| formula | space group | case | theory | remark | result |
|---|---|---|---|---|---|
| Cu<sub>2</sub>PtPdSc<sub>4</sub> | R-3m | - | DFT (r2SCAN) | - | mean Bader charge (Sc) 1.58 e; mean Bader charge (Pd) -1.84 e; mean Bader charge (Pt) -2.31 e; mean Bader charge (Cu) -1.08 e |
| LaTlGeSe<sub>4</sub> | Pbca | Pb<sub>Tl</sub> | r2SCAN+rVV10 with HSE06 band edges | further charges may be stable | transition level above valence band (+1/-1) 1.53 eV; transition level below conduction band (+1/-1) 0.46 eV |
| MoCuTeO<sub>6</sub> | P-42<sub>1</sub>m | - | r2SCAN+U+rVV10 | - | nearest neighbours (Mo–O) 1.71 Å; nearest neighbours (Te–O) 1.92 Å; nearest neighbours (Cu–O) 2.04 Å |
| kotoite-type magnesium orthoborate | - | - | DFT (r2SCAN) | - | mean on site force constant (Mg) 172 N/m; mean on site force constant (B) 615 N/m; mean on site force constant (O) 335 N/m |
| U<sub>2</sub>HgI<sub>6</sub> | P-31m | - | r2SCAN+rVV10 shifted to the HSE06 gap | - | refractive index at long wavelengths 2.05; electronic permittivity 4.20; refractive index at 589 nm 2.20; birefringence at long wavelengths 0.027; birefringence at 589 nm 0.080; onset of direct absorption at 1 per μm 2.44 eV |
| Co(CH<sub>4</sub>N<sub>2</sub>S)<sub>2</sub>(SCN)<sub>2</sub> | P-1 | - | r2SCAN+rVV10 | - | Neel temperature 2.3 K; mean field temperature 9.5 K; Curie Weiss temperature -10 K; magnon bandwidth 1.7 meV; fastest magnon speed 0.95 km/s |
| Y4Pt3Ag | Pm | - | DFT (r2SCAN) | - | width of hyperbolic range 0.00 eV; mean interband ε2 from 800 to 2500 nm 36 |
| InLiRbCsH<sub>6</sub> | P3m1 | - | DFT (r2SCAN) | - | static dielectric constant 10 |
| BeHg<sub>4</sub>Se<sub>5</sub> | I-4 | - | r2SCAN+rVV10 | - | bulk modulus 58 GPa |
| In<sub>4</sub>IrY | Pmma | - | DFT (r2SCAN) | - | formation energy -0.5 eV per atom |
| Sn<sub>2</sub>CdPbSe<sub>4</sub> | P2/m | uniaxial ε_[100] = +1.5%, ε<sub>⊥</sub> = 0 | DFT (PBEsol) | - | lowest optical phonon at the zone centre (negative if imaginary) 31.27 cm⁻¹ |
| Na3Ag3Sb2 | R-3m | - | r2SCAN+rVV10 | - | bulk modulus 31 GPa |
| YS<sub>2</sub>H<sub>2</sub>I | P2<sub>1</sub>/m | - | r2SCAN+rVV10 | - | energy above hull 0.0 meV/atom; cohesive energy 3.91 eV/atom; density 3.79 g/cm³; formation energy with spin-orbit coupling -1.136 eV/atom |
| ZnZr<sub>3</sub>S | Cmcm | - | DFT (r2SCAN) | - | plasma frequency 3.04 eV; rms Fermi velocity 2.87 ×10⁵ m/s; resistivity times mean free path 16.4 ×10⁻¹⁶ Ω m²; lowest plasma frequency 2.36 eV; highest plasma frequency 4.06 eV; resistivity times mean free path along best axis 9.65 ×10⁻¹⁶ Ω m² |
| F-43m InP(111)B/R-3m Bi<sub>2</sub>GeTe<sub>4</sub>(0001) interface | - | - | r2SCAN+rVV10 with HSE06 band edges | - | valence offset (film less substrate) 0.522 eV; conduction offset (film less substrate) 1.56 eV |
| MnCa<sub>2</sub>F<sub>6</sub> | P4<sub>2</sub>/mnm | - | r2SCAN+SOC | - | spin magnetisation 0.43 T |